First-principles data

Crystal & Space group & Case & Method & Result \\
\hline
BaMg$_{2}$La & Fm$\bar{3}$m & - & r2SCAN meta-GGA & bulk modulus 24 GPa \\
yttrium(III) selenide (Y$_{2}$Se$_{3}$) & R$\bar{3}$m & - & DFT-LDA & volume per atom 26.6 Å3/atom \\
Hf$_{5}$Ge$_{3}$B & P6$_{3}$/mcm & - & r2SCAN meta-GGA & calculated E$_{g}$ 0.00 eV \\
C18H17NO4 & P-1 & - & r²SCAN+rVV10 & convex hull distance ΔE$_{hull}$ 185 meV/atom; E$_{coh}$ per atom 5.09 eV/atom; ρ 1.39 g/cm3 \\
AcAgTeSe & R$\bar{3}$m & - & r²SCAN+rVV10 & formation energy per atom -1.38 eV/atom \\
BaBOF$_{3}$ & P2$_{1}$/c & - & r2SCAN meta-GGA & elastic constant C$_{44}$ 48.7 GPa; elastic constant C$_{55}$ 28.5 GPa; elastic constant C$_{66}$ 38.1 GPa; elastic constant C$_{15}$ -2.8 GPa; elastic constant C$_{25}$ -1.3 GPa; elastic constant C$_{35}$ -9.9 GPa \\
calcium copper titanate (CaCu$_{3}$Ti$_{4}$O$_{12}$) & Im$\bar{3}$ & at 600 K & r2SCAN meta-GGA & thermal-conductivity-weighted median phonon group velocity 3.9 km s⁻¹ \\
tetragonal ZrO$_{2}$ (100) on top of CuGaS$_{2}$ (110) & - & - & r²SCAN+rVV10 & work of separation 1.50 J/m²; shortest interfacial contact distance 1.87 Å; interface dipole barrier -2.01 eV \\